With r2SCAN meta-GGA, we obtain for rhombohedral CdGaPSe [R3m] a density of 5.051 g/cm³, a mean nearest-neighbor separation of 2.450 Å, a lattice parameter a of 4.012 Å, a lattice constant c of 20.66 Å and an avg. NN distance at the P site (4 neighbors) of 2.442 Å.

With r2SCAN meta-GGA, we obtain for orthorhombic SrCuZrS<sub>3</sub> [Cmcm] a density of 4.64 g/cm³.